1. V$_2$MoSi in Ama2, #40: PBEsol (remark: doubtful) λ 0.323, mean free path of electrons at 300 K 3.469 nm